Calculated properties

formula, symmetry, functional, electron band mass [m_e]
In6Al2P5As3, Cm, PBEsol, 0.06
monoclinic C₂₁H₁₄N₂O, P2₁, r2SCAN+rVV10, 13.00
orthorhombic Ba₂PbSi₂O₆(SO₄), Pnma, r²SCAN, 1.20
Mn3Ga2Cl8, C2/m, r2SCAN+U+rVV10, 6.60